Calculations on Zr2TiSb [P4/mmm] with r²SCAN+D3(BJ)-ATM yield a volume of the unit cell of 81.11 Å³ and a number of atoms in the cell of 4.